Simulation summary

We ran r²SCAN+rVV10 on rhombohedral La<sub>8</sub>P<sub>3</sub>Se<sub>5</sub> (space group #166) and found that its width of hyperbolic range is 0.00 eV and its mean interband ε2 from 800 to 2500 nm is 6.8.
We ran DFT (r2SCAN) on tetragonal Ca<sub>2</sub>PdSn<sub>2</sub> (space group #127) and found that its width of hyperbolic range is 0.00 eV and its mean interband ε2 from 800 to 2500 nm is 20.
We ran DFT (r2SCAN) on hexagonal Ti<sub>4</sub>AuC<sub>2</sub>Sb (space group #187) and found that its width of hyperbolic range is 0.00 eV and its mean interband ε2 from 800 to 2500 nm is 49.
We ran DFT (r2SCAN) on rhombohedral ZrNi<sub>4</sub>Ga<sub>2</sub>Al (space group #166) and found that its width of hyperbolic range is 0.00 eV and its mean interband ε2 from 800 to 2500 nm is 35.
When hexagonal Cu<sub>2</sub>Ga (space group #189) is calculated with DFT (r2SCAN), the width of hyperbolic range is 0.00 eV and the mean interband ε2 from 800 to 2500 nm is 24.
When hexagonal La<sub>2</sub>PdCuGe<sub>2</sub> (space group #187) is calculated with DFT (r2SCAN), the width of hyperbolic range is 0.04 eV and the mean interband ε2 from 800 to 2500 nm is 34.
We ran DFT (r2SCAN) on trigonal Ba<sub>2</sub>RhZn<sub>6</sub> (space group #164) and found that its width of hyperbolic range is 0.00 eV and its mean interband ε2 from 800 to 2500 nm is 30.
We ran DFT (r2SCAN) on tetragonal MgNi<sub>5</sub>Ga<sub>2</sub> (space group #139) and found that its width of hyperbolic range is 0.00 eV and its mean interband ε2 from 800 to 2500 nm is 30.